First-principles data

AuCOBr in Pmmn / PET-OMAD-S+D3(BJ) (machine-learned potential) (remark: doubtful: it relaxed to a cell whose proportions differ from the given one's by over 8%) / cell volume: 170.2 Å³ / number of atoms in the cell: 8
CdInGaSe2Te2 in C2 / DFT-r2SCAN / cell volume: 440.7 Å³ / number of formula units Z: 2
Ba2Mg4Te5S in C2 / DFT-PBEsol / cell volume: 731.8 Å³ / number of formula units Z: 2
SrGe3 in Pm-3m / DFT-r2SCAN / cell volume: 88.76 Å³ / number of atoms in the cell: 4